First-principles data

Sr4Fe4O11 in Cmmm, at 600 K by r²SCAN+U -> percentage ratio of third-order to harmonic forces under classical thermal sampling 23, percentage contribution of four-phonon processes to the scattering of heat-carrying phonons 22, percentage contribution of tunneling to thermal conductivity 40
SnIrV$_6$ in Pm$\bar{3}$, no. 200 by r2SCAN -> V$_{zz}$ at the V nucleus 2.57 ×10²¹ V/m², asymmetry parameter of the electric field gradient at V 0.87, absolute value of eQV_zz/h at the vanadium nucleus 3.24 MHz, highest-frequency V NQR line 0.637 MHz, V$_{zz}$ at the Ir nucleus 0.00 ×10²¹ V/m², V$_{zz}$ at the Sn nucleus 0.00 ×10²¹ V/m²
SnPd$_3$Te in Pmmn, no. 59 by r²SCAN+rVV10 -> absorption cross section per particle volume (C$_{abs}$/V) for a small sphere immersed in water, 400 to 700 nm 23 μm²/μm³, absorption cross section per particle volume (C$_{abs}$/V) for a small sphere immersed in water, 700 to 1350 nm 3.8 μm²/μm³
Sn$_3$BaTe$_4$ in Cmmm, no. 65 by r²SCAN+rVV10 -> bandgap pressure coefficient α$_P$ -72.1 meV/GPa, calculated dE_g/d ln V 3.00 eV, calculated dE_g^dir/d ln V 2.43 eV, bulk modulus of elasticity 41.7 GPa
IrLaPO in P4/nmm, no. 129 by r2SCAN -> first-neighbor distance r(La–O) 2.36 Å, first-neighbor distance r(Ir–P) 2.37 Å
1L-BiOBr in contact with Cu(111) by r²SCAN+rVV10 with HSE06 band edges (remark: this method failed a lab check: a barrier's change between two contacts, against spectra) -> p-type barrier height 3.487 eV
CdCu$_2$SiSe$_2$S$_2$ in C2, no. 5, point defect P$_\text{Si}$, at the chemical potential limit most favorable to the defect by r²SCAN with HSE06 band edges -> formation energy (E$_F$ = E$_g$/2) 2.01 eV
Mg$_2$BaO$_3$ in Immm, no. 71, n-type carriers by HSE06+SOC -> peak thermoelectric power factor per relaxation time at 300 K for a thermopower magnitude of 100 μV/K or more 3.4 ×10¹⁰ W/(m K² s), peak thermoelectric power factor per relaxation time at 600 K for a thermopower magnitude of 100 μV/K or more 13 ×10¹⁰ W/(m K² s)